Computed values

DFT-r2SCAN run on Na3SbS3 (No. 198) finished: low-frequency dielectric constant = 11.7
DFT-r2SCAN run on rubidium lanthanum platinum oxide RbLaPtO3 (No. 12) finished: computed smallest valence-to-conduction band separation at the same k-point = 1.59 eV, computed band-gap energy (incl. SOC) = 0.92 eV